Computed values

Within r2SCAN+rVV10, a cubic ScPd3(111)/palmierite-type strontium orthovanadate (0001) stack is found to have a shortest interatomic distance across the interface of 2.33 Å and a dipole potential step across the interface of 3.73 eV.

Bi on In's site in Ba2BiInS5 (space group Cmc21) (in the growth that favours it most) was studied in r2SCAN+rVV10 with HSE06 band edges (remark: further charges may be stable), where its E_f(q = +2, EF = E_VBM) equals 0.37 eV, its E_f(q = +1, EF = E_VBM) equals -0.17 eV and its E_f(q = 0, EF = E_VBM) equals 0.14 eV.

Within r2SCAN with HSE06 band edges, PtIn2 on an aluminum antimonide (001) substrate (remark: this method failed its lab check) is found to have an n-SBH of 0.58 eV and a p-SBH of 0.99 eV.

PbGeSi4 (space group #8) was studied in PET-OMat-S (machine-learned potential), where its softest optical mode frequency at q = 0 (negative if unstable) equals 62.80 cm^-1, its mean phonon thermal conductivity κph at a temperature of 300 K equals 19.38 W m-1 K-1 and its average lattice thermal conductivity of the isotopically pure crystal at 300 K equals 20.04 W m-1 K-1.